Computed values

r2SCAN+rVV10 gives CsRb2CdCl5 [I4/mcm] an absolute value of eQV_zz/h at the rubidium nucleus of 13.3 MHz, a highest ν_NQR(Rb) of 6.66 MHz, an electric field gradient (EFG) V_zz at cadmium nuclei of -4.00 ×10²¹ V/m² and an electric field gradient asymmetry η at the cadmium nucleus of 0.00.
r²SCAN gives MgZr4S8 [C2/m] a width of the energy range where the principal components of Re ε differ in sign of 0.93 eV and a ⟨ε_2^inter⟩ (800–2500 nm) of 0.57.